DFT results

## Na₂O₆SnTe (#163)
r2SCAN results
principal component of the electric field gradient at the tellurium site: 1.82 ×10²¹ V/m²
electric field gradient asymmetry η at the tellurium nucleus: 0.00
principal component of the electric field gradient at the oxygen site: 10.8 ×10²¹ V/m²
electric field gradient asymmetry η at the oxygen nucleus: 0.63
unsigned quadrupole coupling constant (QCC) of O: 6.71 MHz
O NQR frequency ν_NQR (highest line): 1.89 MHz

## AlCoGa₄ (#140)
r2SCAN results
E_form: -0.14 eV/atom

## C₂MoSi (#156)
PBEsol results
lowest optical phonon frequency at Γ (imaginary shown as negative): 86.55 cm^-1

## LaCoC2 (Amm2)
PBEsol results
cell volume per atom: 13.2 Å^3/atom

## InGaP₂ (100) [zincblende (110)]/InGaAs₂ (100) [zincblende (110)] interface
r2SCAN+rVV10 with dielectric-dependent hybrid r2SCAN band edges results
remark: not checked against measurements
valence band offset E_v(InGaP₂) − E_v(InGaAs₂): -0.54 eV
conduction band offset E_c(InGaP₂) − E_c(InGaAs₂): 0.77 eV

## Ir₄LaY (#216)
r2SCAN results
E_form: -0.80 eV/atom

## B₄NbV (#71)
r2SCAN+SOC results
MAE density: 0.046 MJ/m³
MAE: 0.015 meV per magnetic atom

## MnNiScSi₂ (#119)
r2SCAN results
remark: metallic, and in good metals electrons carry most of the heat
ratio of bulk modulus to shear modulus: 1.87
longitudinal elastic wave velocity (v_l): 6.62 km s⁻¹
v_t: 3.70 km s⁻¹
Debye sound velocity v_D: 4.12 km s⁻¹
Debye temperature θ_D: 502 K
minimal lattice thermal conductivity (k_min): 1.3 W/(m K)